First-principles data

| Compound | Symmetry | Case | Method | VBM depth below vacuum [eV] |
|---|---|---|---|---|
| SrCaNF | R3m | (112̄0) facet, 5.4 Å thin film | r²SCAN+SOC | 2.6 |
| Ge5Si | P21/m | (010) surface, 8.0 Å film, hydrogen-capped | HSE06 | 4.8 |
| Fe₂GeO₄ | I4₁/a | (110) facet, Ge-terminated, with Fe₂O₄ beneath, from the bulk band edges | r²SCAN+U | 4.4 |